{"compound": "monoclinic RbCmP4O12", "space_group": "C2/c, #15", "method": "r²SCAN", "total moment μ_tot [μB per formula unit]": 7, "μ_0M_s [T]": 0.33}